Compound  Space group  System  measured  Method  Remark  Result
SrTbAuTe3  Cmcm  -  -  HSE06  4f levels left out  calculated least direct gap 1.40 eV; calculated band gap with spin-orbit coupling 1.00 eV; calculated least direct gap with spin-orbit coupling 1.21 eV
CaY2Te4  P2/m  -  -  r2SCAN + spin-orbit coupling  The undoped crystal's own electrons and holes change the coefficient by 10 μV/K or more up to 10¹⁹ per cm³ at 900 K, and the second set's often at heavier doping and lower temperature too. Those values hang on the gap, and on giving electrons and holes the same relaxation time. r2SCAN usually makes a gap too narrow. HSE06 gives these bands a gap of 0.90 eV  undoped conductivity over relaxation time (300 K) 6.6e-06 ×10¹⁸ per Ω m s; undoped conductivity over relaxation time (600 K) 0.0087 ×10¹⁸ per Ω m s; undoped conductivity over relaxation time (900 K) 0.13 ×10¹⁸ per Ω m s
VW4Cr3  P4/mmm  -  -  r²SCAN  -  elastic constant (C11) 508 GPa; elastic constant (C12) 184 GPa; elastic constant (C13) 180 GPa; elastic constant (C33) 498 GPa; elastic constant (C44) 106 GPa; elastic constant (C66) 108 GPa
Mg2ScHf3N6  C2/m  -  -  r²SCAN  -  reflectance (450 nm) 21 %; reflectance (550 nm) 13 %; reflectance (633 nm) 8 %; reflectance (650 nm) 6 %
Ba2GdNbO6 (barium gadolinium niobate)  I4/m  -  -  r²SCAN  without LO-TO splitting  highest zone-center phonon 787 cm⁻¹
La6MnBr10  P-1  -  -  HSE06  -  calculated band gap 0.85 eV
Sr2SnO4 (strontium orthostannate)  P4_2/ncm  ε_biax = +3.6% in the (001) plane  -  r²SCAN  -  hole mass (harmonic mean over directions) 7.173 m_e; mean in-plane stress, positive in tension 5.697 GPa
ordered In0.5Ga0.5S  R3m  -  -  r2SCAN+D3(BJ)  -  volume 23.8 Å³ per atom
ZnRhF6  R-3  ε_biax = +0.8% in the (0001) plane  -  r²SCAN  -  lowest optical phonon at the zone centre (negative if imaginary) 134.1 cm⁻¹
Gd7RuI12  R-3  -  -  r2SCAN+rVV10  -  bulk over shear modulus 1.62; longitudinal sound speed 2.64 km/s; transverse sound speed 1.53 km/s; mean sound speed 1.70 km/s; Debye temperature 152 K; minimum lattice thermal conductivity 0.29 W/(m K)
La2PS  R-3m  -  -  r2SCAN+rVV10  -  permittivity at 633 nm (ε1) 4.2; permittivity at 633 nm (ε2) 0.70
(N2)(N2O4)  P4_2/mnm  -  (N2)(N2O4) (solid, P21/c): density 1.46 g/cm³ (98 K, calculated from X-ray cell, X-ray diffraction)  r2SCAN+rVV10  -  density 1.63 g/cm³; energy above competing phases 22 meV/atom; cohesive energy 3.99 eV/atom
RbSrSb  Pnma  -  -  r2SCAN+rVV10  -  formation energy -0.98 eV per atom
Mo2N (dimolybdenum nitride)  R-3m  -  -  r²SCAN  -  absorption of a small sphere in water (400 to 700 nm) 8.3 μm²/μm³; absorption of a small sphere in water (700 to 1350 nm) 3.1 μm²/μm³
Ba6Ca2RuIr3O18  Cm  -  -  r²SCAN  -  mean on site force constant (Ba) 64 N/m; mean on site force constant (Ca) 183 N/m; mean on site force constant (Ru) 548 N/m; mean on site force constant (Ir) 708 N/m; mean on site force constant (O) 170 N/m
V4SiSb2  I4/mcm  121Sb nuclear gamma resonance (NGR) spectrum  -  r²SCAN  -  isomer shift against InSb (Sb) 1.34 mm/s; quadrupole coupling (Sb) 3.72 mm/s; field gradient Vzz (Sb) -8.49 ×10²¹ V/m²; field gradient's asymmetry (Sb) 0.33
Mg2CdO3  Cc  holes  -  r2SCAN + spin-orbit coupling  -  Seebeck coefficient at 900 K (doping 1e+18 per cm³) 856 μV/K; Seebeck coefficient at 900 K (doping 1e+19 per cm³) 657 μV/K; Seebeck coefficient at 900 K (doping 1e+20 per cm³) 459 μV/K; Seebeck coefficient at 900 K (doping 1e+21 per cm³) 263 μV/K
LaIrCoO6  P312  at 8 GPa  -  GAM  -  volume 12.5 Å³ per atom
ordered BaMnSn0.75Ge0.25  I4mm  -  -  MACE-MPA-0 (machine-learned potential)  not the ground state  lowest optical phonon at the zone centre (negative if imaginary) 51.83 cm⁻¹
non-crystalline Hf21.2Al9.1Y7.6O51.6N10.6  -  -  -  r2SCAN+rVV10  a learned potential made the glass  Cahill-Pohl minimum thermal conductivity at 300 K 0.97 W/(m K); Cahill-Pohl minimum thermal conductivity at high temperature 1.1 W/(m K); longitudinal speed of sound 5.11 km/s; transverse speed of sound 2.70 km/s
NaCu4Sb2 (10-11)  R-3m  terminated by Cu over Sb  -  r²SCAN  -  outer atoms move out from slab middle (Cu) -0.19 Å
Zn2Ga2Sn  I4/mmm  -  -  r²SCAN  -  volume 18.9 Å³ per atom
W2CrTeO12  P1  V_W^× (5-fold site), 32-atom supercell  -  HSE06  -  calculated widest gap near the Fermi level 2.446 eV; calculated gap between filled and empty levels 2.446 eV; net spin moment of the cell 6 μB; largest spin moment on one atom 1.745 μB
Pr3Au3Sb4  I-43d  evaluated at temperature T = 600 K  -  r2SCAN+rVV10  -  median free path (heat carriers) 27 nm; median speed (heat carriers) 2.0 km/s; median lifetime (heat carriers) 12 ps